DFT results

Formula; Symmetry; System; Functional; Remark; Result
β-SbO₂; -; C incorporated on the O sublattice, 8f site at (0.19, 0.45, 0.68); r2SCAN with HSE06 band edges; -; "(+4/+3) transition level below the conduction band 3.11 eV; (+3/+2) triple donor level below the conduction band 3.03 eV; (+2/0) transition level above the valence band 1.56 eV; (+2/0) transition level below the conduction band 1.95 eV"
intermetallic Mn₂CoRu; F4̄3m, No. 216; -; DFT (r2SCAN); -; "ρ 8.50 g/cm^3; formation energy ΔE_cp relative to the most competing phases 124 meV per atom; cohesive energy 4.41 eV/atom; electronic DOS g(E_F) 0.53 per eV per atom"
strontium thulium tantalum oxide Sr₂TmTaO₆; P2₁/c, No. 14; -; hybrid DFT (HSE06); 4f levels left out; calculated electronic band gap 5.5 eV
F1 La1 O4 Ru1; C2/m, No. 12; -; DFT (r2SCAN); -; "electron DOS effective mass 11 mₑ; effective density of states for electrons at T = 300 K 9.3e+20 per cm³; separation between the lowest conduction band and the next one of the same spin 0.00 eV; m_h* 7.2 mₑ; m*_DOS,h 7.2 mₑ; valence band effective density of states N_v at 300 K 4.8e+20 per cm³"
ordered SnSe₀.₅S₀.₅; Pmc2₁, No. 26; -; r2SCAN+rVV10 shifted to the HSE06 gap; -; "refractive index along the a axis at 589 nm 5.23; refractive index along the b axis at 589 nm 4.42; index of refraction for c-polarized light (589 nm) 5.72"
cesium lead chloride Cs₂PbCl₆; Fm3̄m, No. 225; temperature: 300 K; r2SCAN+rVV10; -; "frequency ω at which the normalized cumulative κ_L reaches 50% 27 cm-1; frequency ω at which the normalized cumulative κ_L reaches 90% 67 cm-1"
BaPdS2; Cmcm; at 300 K; r2SCAN+rVV10; -; "κ_L 2.2 W/(m K); lattice contribution to thermal conductivity in the isotopically pure limit 2.3 W/(m K); κ_ph with boundary scattering for 100 nm grains 1.8 W/(m K); lattice thermal diffusivity α_L 1.5 mm²/s; isochoric heat capacity Cv 1.52 MJ/(m³ K); heat-capacity-weighted relative anharmonic linewidth (% of phonon frequency) 2.3"
As8 O18 Th1; C2/c, No. 15; -; DFT (r2SCAN); -; "distance to the convex hull 0.0 meV per atom; cohesive energy 4.59 eV/atom; ρ 4.49 g/cm^3; DFT+SOC formation energy -1.621 eV/atom"
barium bismuth oxide Ba₆Bi₄O; P4/mnc, No. 128; -; r2SCAN+rVV10; -; "in-plane (ab) hole effective mass 1.1 mₑ; hole effective mass along the c axis 6.0 mₑ"
calcium zinc oxide CaZnO₂; Pnma, No. 62; positive charge carriers (holes); r2SCAN + spin-orbit coupling; -; "Seebeck coefficient α for a doping density of 1e+18/cm³ at 300 K 694 μV K⁻¹; Seebeck coefficient α for a doping density of 1e+19/cm³ at 300 K 496 μV K⁻¹; Seebeck coefficient α for a doping density of 1e+20/cm³ at 300 K 301 μV K⁻¹; Seebeck coefficient α for a doping density of 1e+21/cm³ at 300 K 124 μV K⁻¹"
RbNa2PbF8; P2/m; -; r2SCAN shifted to the HSE06 gap; -; "real part of the refractive index at 589 nm with the electric field 12° off the a axis 1.40; refractive index along the b axis at 589 nm 1.42; refractive index at 589 nm at 12° to the c axis 1.53"
intermetallic SmPt₂Cu₃ (112̄1) surface; P6/mmm, No. 191; -; DFT (r2SCAN); -; work function 4.1 eV
barium titanium oxide Ba₃Ti₂O₇; Fmm2, No. 42; missing Ti atom, growth conditions most conducive to defect formation; r2SCAN with HSE06 band edges; further charges may be stable; E_form (E_F at midgap) 2.34 eV
YZrGe2; Cmcm; -; r2SCAN+rVV10; -; mean E_vac for a set of vacancies 1.53 eV
intermetallic Mg₅Pd₂Sn₂; Cmce, No. 64; -; DFT (r2SCAN); -; "closest Mg–Pd contact distance 2.53 Å; closest Mg–Sn contact distance 3.05 Å"
intermetallic Ca₂LaAg₉; R3̄m, No. 166; -; DFT (r2SCAN); -; "shear modulus 21.6 GPa; Young modulus 59.0 GPa; Poisson's ratio 0.36; ρ 7.66 g/cm^3; incompressibility K 71.5 GPa; universal anisotropy factor A_U 0.30"
Ba1 Cu2 S3 Se1 Sn1; P1, No. 1; n-type carriers; HSE06 + spin-orbit coupling; -; "maximum power factor divided by relaxation time at 300 K 2.3 ×10¹⁰ W/(m K² s); maximum power factor divided by relaxation time at 600 K 6.1 ×10¹⁰ W/(m K² s); maximum power factor divided by relaxation time at 900 K 11 ×10¹⁰ W/(m K² s)"
intermetallic Ca₂Pd₃PtAl₄; P4̄m2, No. 115; -; DFT (r2SCAN); -; "450 nm reflectance 60 %; 550 nm reflectance 69 %; 633 nm reflectance 75 %; 650 nm reflectance 77 %"
mercury antimonide HgSb₂; Pna2₁, No. 33; -; DFT (r2SCAN); -; "ρ 6.86 g/cm^3; formation energy ΔE_cp relative to the most competing phases 48 meV per atom; cohesive energy 1.80 eV/atom"
silver manganese chloride Ag₃Mn₂Cl₈; C2/m, No. 12; -; hybrid DFT (HSE06); -; "size of the largest magnetic moment inside any manganese atomic sphere 4.42 μB; size of the largest magnetic moment inside any silver atomic sphere 0.18 μB"
sodium niobium oxide NaNbO₃; P4mm, No. 99; -; DFT (PBEsol); doubtful; hole effective mass (harmonic mean over directions) 1.592 mₑ
apatite-type Sr₅(AsO₄)₃F; -; -; DFT (r2SCAN); -; "single-axis rms displacement u_rms (Sr, 298 K) 0.093 Å; single-axis rms displacement u_rms (As, 298 K) 0.077 Å; single-axis rms displacement u_rms (O, 298 K) 0.120 Å; single-axis rms displacement u_rms (F, 298 K) 0.147 Å"
Rb2Np2PuTe6; C2/m; -; r2SCAN+rVV10; -; "magnitude of the Np spin magnetic moment with spin-orbit coupling 3.48 μB; magnitude of the Pu spin magnetic moment with spin-orbit coupling 4.71 μB; net spin moment μ_S from a spin-orbit calculation 11.65 μB per formula unit"
Co7Al; Fm-3m; +1.6% biaxial strain in the (001) plane, other dimensions held; EAM (force field); -; "total energy per atom referenced to zero strain 5.699 meV per atom; average in-plane stress (tensile positive) 4.705 GPa"
Chevrel-phase ErMo₆Se₈; -; -; DFT (r2SCAN); -; "450 nm reflectance 43 %; 550 nm reflectance 45 %; 633 nm reflectance 45 %; 650 nm reflectance 44 %"
lithium zinc germanide LiZn₂Ge; F4̄3m, No. 216; -; DFT (r2SCAN); -; volume per atom 15 Å3/atom
ScPt(110) grown on BiGaO₃(001); -; -; r2SCAN+rVV10; this method failed a lab check: work of separation; work of separation 1.68 J/m^2
InP; F-43m; Pd migration by the interstitial mechanism, zinc-blende, charge 0; DFT (r2SCAN); -; migration barrier in all three dimensions 0.58 eV
RbCrF4; C2/c; -; r2SCAN+U; -; "antiferromagnetic ordering temperature 16 K; mean-field critical temperature 28 K; Curie-Weiss temperature θ_CW -25 K; bandwidth of spin-wave excitations 5.0 meV; speed of the fastest magnons 2.0 km s⁻¹; slowest magnon speed 0.51 km s⁻¹"
C26H32F2S2; P-1; -; r2SCAN + spin-orbit coupling; -; "energy separation of the spin-split valence bands 0.00 meV; VB spin-splitting coefficient α 0.00 eV Å; CB spin splitting 0.00 meV; spin-splitting parameter α of the conduction band 0.00 eV Å"
amorphous As50Te50; -; -; r2SCAN+rVV10; "a learned potential made the glass; this method failed its lab check; its conductivities tend to be low"; Allen–Feldman κ at 600 K 0.136 W/(m K)
calcium lead telluride CaPb₄Te₅; I4/m, No. 87; -; r2SCAN+rVV10; -; volume per atom 34 Å3/atom